First-principles data

Q: What does r²SCAN+rVV10 give for HfVS4 (C2/m)?
A: The elastic constant (C11) is 43.8 GPa, the elastic constant (C12) is 14.4 GPa, the elastic constant (C13) is 31.8 GPa, the elastic constant (C22) is 130 GPa, the elastic constant (C23) is 32.1 GPa and the elastic constant (C33) is 98.4 GPa.

Task: estimate the r²SCAN result for sulvanite Cu3VS4 (P-43m).
Answer: elastic constant (C11) 101 GPa, elastic constant (C12) 19.9 GPa and elastic constant (C44) 21.7 GPa

Q: What does r²SCAN give for rhombohedral Hf1 N2 Zn1 (R-3m) (remark: elastically unstable)?
A: The elastic constant (C11) is 297 GPa, the elastic constant (C12) is 77.9 GPa, the elastic constant (C13) is 93.3 GPa, the elastic constant (C33) is 503 GPa, the elastic constant (C44) is -1.7 GPa and the elastic constant (C14) is -2.3 GPa.

Q: What does r²SCAN give for monoclinic C4 Hf2 Nb1 Sc1 (P2/m)?
A: The elastic constant (C44) is 187 GPa, the elastic constant (C55) is 191 GPa, the elastic constant (C66) is 183 GPa, the elastic constant (C15) is -15.6 GPa, the elastic constant (C25) is 11.6 GPa and the elastic constant (C35) is -2.7 GPa.

Task: estimate the r²SCAN+rVV10 result for tetragonal Cs1 P1 Sr1 (P4/nmm).
Answer: elastic constant (C11) 41.4 GPa, elastic constant (C12) 7.8 GPa, elastic constant (C13) 15.0 GPa, elastic constant (C33) 37.6 GPa, elastic constant (C44) 4.5 GPa and elastic constant (C66) 18.0 GPa

Task: estimate the r²SCAN+rVV10 result for C11H13CuN5O4 (P-1).
Answer: elastic constant (C45) -1.1 GPa, elastic constant (C46) -1.7 GPa and elastic constant (C56) 0.8 GPa

Task: estimate the r²SCAN+rVV10 result for triclinic C8H6ClF3N2O4 (P-1).
Answer: elastic constant (C44) 7.3 GPa, elastic constant (C55) 3.8 GPa, elastic constant (C66) 2.3 GPa, elastic constant (C14) -2.3 GPa, elastic constant (C15) -1.2 GPa and elastic constant (C16) -1.3 GPa

Q: What does r²SCAN+U give for MgCr2Sb2(PO4)4 (P-1)?
A: The elastic constant (C11) is 114 GPa, the elastic constant (C12) is 28.8 GPa, the elastic constant (C13) is 34.7 GPa, the elastic constant (C22) is 149 GPa, the elastic constant (C23) is 45.5 GPa and the elastic constant (C33) is 79.7 GPa.

Q: What does r²SCAN give for cubic As1 Ru1 V1 (F-43m)?
A: The elastic constant (C11) is 265 GPa, the elastic constant (C12) is 164 GPa and the elastic constant (C44) is 72.0 GPa.

Task: estimate the r²SCAN result for monoclinic Bi1 La1 O2 Se1 (P21/m).
Answer: elastic constant (C44) 39.4 GPa, elastic constant (C55) 29.8 GPa, elastic constant (C66) 2.7 GPa, elastic constant (C15) 7.8 GPa, elastic constant (C25) -10.7 GPa and elastic constant (C35) -7.8 GPa

Q: What does r²SCAN give for tetragonal Mo3 Ta5 (P4/mmm)?
A: The elastic constant (C11) is 363 GPa, the elastic constant (C12) is 154 GPa, the elastic constant (C13) is 165 GPa, the elastic constant (C33) is 351 GPa, the elastic constant (C44) is 44.0 GPa and the elastic constant (C66) is 43.5 GPa.

Task: estimate the r²SCAN+rVV10 and r²SCAN result for Mg2HgTe3 (Cc).
Answer: elastic constant (C44) 11.2 GPa, elastic constant (C55) 11.3 GPa, elastic constant (C66) 14.9 GPa, elastic constant (C15) 5.0 GPa, elastic constant (C25) -5.3 GPa and elastic constant (C35) -0.3 GPa

Q: What does r²SCAN give for CaCr2Se4 (P2/m)?
A: The elastic constant (C44) is 30.4 GPa, the elastic constant (C55) is 35.1 GPa, the elastic constant (C66) is 44.2 GPa, the elastic constant (C15) is -15.7 GPa, the elastic constant (C25) is 10.4 GPa and the elastic constant (C35) is -2.4 GPa.

Q: What does r²SCAN+rVV10 and r²SCAN give for tetragonal Ag2 Ga1 Sc1 Se4 (I-4)?
A: The elastic constant (C11) is 65.8 GPa, the elastic constant (C12) is 52.8 GPa, the elastic constant (C13) is 53.5 GPa, the elastic constant (C33) is 69.9 GPa, the elastic constant (C44) is 12.2 GPa and the elastic constant (C66) is 16.7 GPa.

Task: estimate the r²SCAN result for orthorhombic Pr2SiO4Te.
Answer: elastic constant (C11) 220 GPa, elastic constant (C12) 88.0 GPa, elastic constant (C13) 67.3 GPa, elastic constant (C22) 172 GPa, elastic constant (C23) 71.0 GPa and elastic constant (C33) 185 GPa

Task: estimate the r²SCAN+rVV10 result for monoclinic F5 Ge1 In1 (C2/m).
Answer: elastic constant (C11) 25.9 GPa, elastic constant (C12) 8.4 GPa, elastic constant (C13) 26.2 GPa, elastic constant (C22) 207 GPa, elastic constant (C23) 25.6 GPa and elastic constant (C33) 53.4 GPa

Q: What does r²SCAN give for monoclinic Ca1 Hf1 P4 Y2 (P2/m)?
A: The elastic constant (C44) is 75.6 GPa, the elastic constant (C55) is 76.7 GPa, the elastic constant (C66) is 64.2 GPa, the elastic constant (C15) is -22.1 GPa, the elastic constant (C25) is 20.1 GPa and the elastic constant (C35) is -2.8 GPa.

Q: What does r²SCAN+rVV10 give for monoclinic Au1 I3 K1 (P21/c)?
A: The elastic constant (C11) is 18.9 GPa, the elastic constant (C12) is 13.8 GPa, the elastic constant (C13) is 6.5 GPa, the elastic constant (C22) is 20.4 GPa, the elastic constant (C23) is 7.2 GPa and the elastic constant (C33) is 33.9 GPa.

Task: estimate the r²SCAN result for orthorhombic Ba1 Ga4 O7 (Pmn21).
Answer: elastic constant (C11) 81.3 GPa, elastic constant (C12) 27.5 GPa, elastic constant (C13) 19.6 GPa, elastic constant (C22) 80.8 GPa, elastic constant (C23) 21.7 GPa and elastic constant (C33) 73.8 GPa

Task: estimate the r²SCAN+rVV10 result for triclinic C8H9N3O (P-1).
Answer: elastic constant (C44) 9.7 GPa, elastic constant (C55) 4.0 GPa, elastic constant (C66) 3.6 GPa, elastic constant (C14) -0.3 GPa, elastic constant (C15) -1.6 GPa and elastic constant (C16) -2.5 GPa

Q: What does r²SCAN give for monoclinic Ca3 Mg7 Zn4 (C2/m)?
A: The elastic constant (C46) is 2.3 GPa.

Task: estimate the r²SCAN result for monoclinic C1 Se3 Ti3 (P21/m).
Answer: elastic constant (C11) 142 GPa, elastic constant (C12) 36.4 GPa, elastic constant (C13) 26.9 GPa, elastic constant (C22) 203 GPa, elastic constant (C23) 24.0 GPa and elastic constant (C33) 92.4 GPa

Task: estimate the r²SCAN result for Ba2Sr2Pd3 (C2/m).
Answer: elastic constant (C46) -2.4 GPa

Q: What does r²SCAN give for monoclinic N1 Ni2 Y6 (P21/c)?
A: The elastic constant (C44) is 36.0 GPa, the elastic constant (C55) is 24.3 GPa, the elastic constant (C66) is 25.1 GPa, the elastic constant (C15) is -1.9 GPa, the elastic constant (C25) is -1.3 GPa and the elastic constant (C35) is -3.3 GPa.